First-principles data

Calculations on Hf2Ti4In2N (I4/mmm) with r2SCAN meta-GGA yield a bulk elastic modulus of 123 GPa.
With r2SCAN meta-GGA, we obtain for SrMg4Pd2 (P42/mnm) a bulk elastic modulus of 54 GPa.
Calculations on YInSTe (R3m) with DFT (PBEsol) yield a bulk elastic modulus of 34 GPa.
With r2SCAN meta-GGA, we obtain for Sc2TiO5 (Cm) a bulk elastic modulus of 143 GPa.
With r2SCAN+U, we obtain for Na7Fe3O8 (P-1) a bulk elastic modulus of 58 GPa.
With r2SCAN meta-GGA, we obtain for SrIn3Al (I4mm) a bulk elastic modulus of 46 GPa.
With r2SCAN meta-GGA, we obtain for Ca3Ag8In (R3m) a bulk elastic modulus of 66 GPa.
Calculations on Y2Ni4ZnP3 (P-4m2) with r2SCAN meta-GGA yield a bulk elastic modulus of 153 GPa.